1. MoTe2O7 (P2_1/c, monoclinic): r2SCAN meta-GGA second-order elastic constant C11 47.7 GPa, second-order elastic constant C12 12.8 GPa, second-order elastic constant C13 20.7 GPa, second-order elastic constant C22 37.3 GPa, second-order elastic constant C23 27.2 GPa, second-order elastic constant C33 79.7 GPa